DFT (r2SCAN) run on HfCo4As2 in P4_2/mnm, no. 136 finished: mean Bader charge (Hf) = 1.74 e, mean Bader charge (Co) = 0.03 e, mean Bader charge (As) = -0.92 e
r2SCAN+rVV10 with HSE06 band edges run on Zn4Te3Se in P-43m, Te on Zn's site, in the growth that favours it most finished: formation energy with Fermi level in mid gap = 1.95 eV
r2SCAN+rVV10 run on TlMo3Te3 in P6_3/m, no. 176 finished: density = 8.04 g/cm³, energy above competing phases = -83 meV/atom, cohesive energy = 4.32 eV/atom
HSE06 + SOC run on BaAgInSe3 in P2_1/m, no. 11, free holes finished: Seebeck coefficient at 600 K (doping 1e+18 per cm³) = 605 μV/K, Seebeck coefficient at 600 K (doping 1e+19 per cm³) = 408 μV/K, Seebeck coefficient at 600 K (doping 1e+20 per cm³) = 215 μV/K, Seebeck coefficient at 600 K (doping 1e+21 per cm³) = 38 μV/K
r2SCAN+rVV10 run on NiRh4Bi5 in Cmcm, no. 63 finished: net moment = 0.00 μB/atom
DFT (PBEsol) run on ZnCdSSe in Cm, at 1 GPa (remark: doubtful) finished: mean electronic relative permittivity = 6.791, long-wavelength refractive index (mean over directions) = 2.606
DFT (r2SCAN) run on ZrCrP in I4/mmm finished: quadrupole coupling size (Cr) = 21.6 MHz, highest NQR line (Cr) = 11.3 MHz, field gradient Vzz (P) = 1.02 ×10²¹ V/m², field gradient's asymmetry (P) = 0.00
hybrid DFT (HSE06) run on (001)-oriented ZnMn2F6 surface in P4_2/mnm, no. 136, MnF2 termination above MnF2, from the bulk band edges finished: surface electron affinity = 1.85 eV
DFT (r2SCAN) run on TlBi3F10 in Fm-3m finished: highest phonon frequency = 488 cm-1, highest longitudinal phonon frequency at gamma = 480 cm-1, mean phonon frequency = 184 cm-1, Debye temperature of the mean phonon frequency = 353 K, widest phonon gap = 78 cm-1, zero point energy = 34.3 meV/atom
DFT (r2SCAN) run on MgIr2Si in P4/mmm, no. 123 finished: mean Bader charge (Mg) = 1.62 e, mean Bader charge (Ir) = -1.59 e, mean Bader charge (Si) = 1.57 e
r2SCAN+rVV10 run on Nb3TeICl6 in P3m1 finished: electron density of states mass = 6.0 m_e, effective density of conduction states at 300 K = 3.7e+20 per cm³, distance to the next conduction band = 0.61 eV, hole mass = 7.2 m_e, hole density of states mass = 11 m_e, effective density of valence states at 300 K = 8.6e+20 per cm³
DFT (r2SCAN) run on MnIrAl4 in Pmmm, no. 47 finished: energy of formation = -0.53 eV/atom